DFT results

hexagonal CaP (calcium monophosphide) (No. 189) by HSE06+SOC => undoped Seebeck coefficient (a, 600 K) 525 μV/K, undoped Seebeck coefficient (a, 900 K) 353 μV/K, undoped Seebeck coefficient (c, 600 K) -537 μV/K, undoped Seebeck coefficient (c, 900 K) -379 μV/K
tetragonal MgGeP2 (magnesium germanium phosphide) (No. 115) by HSE06+SOC => undoped Seebeck coefficient (a, 600 K) -334 μV/K, undoped Seebeck coefficient (a, 900 K) -218 μV/K, undoped Seebeck coefficient (c, 600 K) -665 μV/K, undoped Seebeck coefficient (c, 900 K) -490 μV/K